Ba2AgAlS4 (P21/c) by r²SCAN+rVV10 -> mean Bader charge (Ag) 0.37 e, mean Bader charge (Ba) 1.50 e, mean Bader charge (Al) 2.34 e, mean Bader charge (S) -1.42 e
SrMg2Sb2(0001) on a hexagonal MoS2(0001) substrate by r²SCAN+rVV10 with HSE06 band edges -> valence offset (film less substrate) 1.18 eV, conduction offset (film less substrate) 1.03 eV
BP(100) on a CdTe(100) substrate, fit 2 by r²SCAN+rVV10 with HSE06 band edges -> valence offset (film less substrate) 0.502 eV, conduction offset (film less substrate) 1.16 eV
hexagonal perovskite Ba5Ta4O15 by r2SCAN -> rms displacement at 298 K (Ba, c) 0.080 Å, rms displacement at 298 K (Ba, perpendicular to c) 0.081 Å, rms displacement at 298 K (Ta, c) 0.056 Å, rms displacement at 298 K (Ta, perpendicular to c) 0.059 Å, rms displacement at 298 K (O, c) 0.085 Å, rms displacement at 298 K (O, perpendicular to c) 0.089 Å
MgCdZn3O5 (Imm2) by r2SCAN -> lowest optical phonon at the zone centre (negative if imaginary) 59.40 cm⁻¹, mean lattice thermal conductivity at 300 K 17.13 W/(m K), mean lattice thermal conductivity at 300 K with a single isotope of each element 18.27 W/(m K)
C6H8N2O2S2 (P21/c) by HSE06 -> theoretical band gap 4.0 eV
MgTi3C (Pm-3m) by r2SCAN -> nearest neighbours (Ti–C) 2.12 Å, nearest neighbours (Mg–Ti) 3.00 Å
Ag7NbS6 (P1) by HSE06 -> theoretical least direct gap 1.94 eV, theoretical band gap with spin-orbit coupling 1.71 eV
LiMn2O2(PO4)2 (P1) by r²SCAN+U -> hole mass (at 5° from c) 1.7 m_e, hole mass (at 29° from the normal to the ac plane) 14 m_e
Nb4SnC2N (P-6m2) by r2SCAN -> absorption of a small sphere in water (400 to 700 nm) 14 μm²/μm³, absorption of a small sphere in water (700 to 1350 nm) 6.1 μm²/μm³
Sc4Pd2PtAg (R-3m) by r2SCAN -> volume 18 Å³/atom
melt-quenched amorphous B40Mo54W6 by r2SCAN (remark: a learned potential made the glass) -> harmonic heat capacity (100 K) 0.143 J/(g K), harmonic heat capacity (150 K) 0.202 J/(g K), harmonic heat capacity (200 K) 0.243 J/(g K), harmonic heat capacity (250 K) 0.273 J/(g K), harmonic heat capacity (300 K) 0.295 J/(g K), harmonic heat capacity (400 K) 0.322 J/(g K)